DFT results

AlTaO<sub>4</sub> in C2/m, monoclinic, aluminum-on-tantalum antisite defect
functional: r²SCAN with HSE06 band edges
E<sub>ZPL</sub> (electron capture, initial charge -1): 3.08 eV
reorganization energy for electron capture by the q = -1 defect: 1.35 eV
mean phonon energy of the q → q − 1 electron-capture transition with q = -1: 67 meV
lower limit on the Huang–Rhys factor for electron capture by a center of charge -1: 20.2
classical ΔE<sub>b</sub> for nonradiative electron capture at charge -1: 0.56 eV
emission maximum assuming radiative electron capture by a center of charge -1: 1.73 eV

GaAs, antimony dopant on a gallium site
functional: r²SCAN with HSE06 band edges
E<sub>ZPL</sub> (electron capture, initial charge +2): 0.73 eV
reorganization energy for electron capture by the q = +2 defect: 0.22 eV
mean phonon energy of the q → q − 1 electron-capture transition with q = +2: 24 meV
lower limit on the Huang–Rhys factor for electron capture by a center of charge +2: 9.3
classical ΔE<sub>b</sub> for nonradiative electron capture at charge +2: 0.30 eV
emission maximum assuming radiative electron capture by a center of charge +2: 0.51 eV

wurtzite CdS in P63mc, Cd vacancy
functional: r²SCAN+rVV10 with HSE06 band edges
E<sub>ZPL</sub> (electron capture, initial charge -1): 1.13 eV
reorganization energy for electron capture by the q = -1 defect: 0.47 eV
mean phonon energy of the q → q − 1 electron-capture transition with q = -1: 17 meV
lower limit on the Huang–Rhys factor for electron capture by a center of charge -1: 27.0
classical ΔE<sub>b</sub> for nonradiative electron capture at charge -1: 0.23 eV
emission maximum assuming radiative electron capture by a center of charge -1: 0.66 eV

SrCrO4 in I41/a, O vacancy
functional: r²SCAN with HSE06 band edges
remark: further charges may be stable
zero-phonon transition energy for hole capture by the q = +1 defect: 2.21 eV
reorganization energy for hole capture by the q = +1 defect: 0.71 eV
mean phonon energy E<sub>ph</sub> for capture of a hole by the +1 charge state: 78 meV
lower limit on the Huang–Rhys factor for hole capture by a center of charge +1: 9.2
classical barrier ΔE<sub>b</sub> for non-radiative hole capture in the +1 charge state: 0.79 eV
luminescence peak if a centre of charge +1 captures a hole radiatively: 1.50 eV

β-Si<sub>3</sub>N<sub>4</sub>, sodium dopant on a silicon site
functional: r²SCAN with HSE06 band edges
E<sub>ZPL</sub> (electron capture, initial charge -2): 3.16 eV
reorganization energy for electron capture by the q = -2 defect: 0.84 eV
mean phonon energy of the q → q − 1 electron-capture transition with q = -2: 97 meV
lower limit on the Huang–Rhys factor for electron capture by a center of charge -2: 8.6
classical ΔE<sub>b</sub> for nonradiative electron capture at charge -2: 1.60 eV
emission maximum assuming radiative electron capture by a center of charge -2: 2.32 eV

Si<sub>2</sub>ON<sub>2</sub> in Cmc2<sub>1</sub>, orthorhombic, missing nitrogen atom
functional: DD-RSH-CAM
remark: further charges may be stable
E<sub>ZPL</sub> (electron capture, initial charge +1): 4.09 eV
reorganization energy for electron capture by the q = +1 defect: 1.42 eV
mean phonon energy of the q → q − 1 electron-capture transition with q = +1: 82 meV
lower limit on the Huang–Rhys factor for electron capture by a center of charge +1: 17.3
classical ΔE<sub>b</sub> for nonradiative electron capture at charge +1: 1.25 eV
emission maximum assuming radiative electron capture by a center of charge +1: 2.67 eV

orthorhombic CdP<sub>2</sub>, sulfur dopant on a phosphorus site, site 4a at 0.01 0.73 0.15
functional: r²SCAN with HSE06 band edges
zero-phonon transition energy for hole capture by the q = 0 defect: 1.41 eV
reorganization energy for hole capture by the q = 0 defect: 0.50 eV
mean phonon energy E<sub>ph</sub> for capture of a hole by the 0 charge state: 22 meV
lower limit on the Huang–Rhys factor for hole capture by a center of charge 0: 22.9
classical barrier ΔE<sub>b</sub> for non-radiative hole capture in the 0 charge state: 0.42 eV
luminescence peak if a centre of charge 0 captures a hole radiatively: 0.91 eV

Al<sub>2</sub>SiTe in I-42d, tetragonal, manganese dopant on an aluminum site
functional: r²SCAN+rVV10 with HSE06 band edges
remark: further charges may be stable
E<sub>ZPL</sub> (electron capture, initial charge 0): 0.80 eV
reorganization energy for electron capture by the q = 0 defect: 0.20 eV
mean phonon energy of the q → q − 1 electron-capture transition with q = 0: 33 meV
lower limit on the Huang–Rhys factor for electron capture by a center of charge 0: 6.1
classical ΔE<sub>b</sub> for nonradiative electron capture at charge 0: 0.45 eV
emission maximum assuming radiative electron capture by a center of charge 0: 0.60 eV